LuU2O6 (P-1); r²SCAN; formation energy -3.73 eV/atom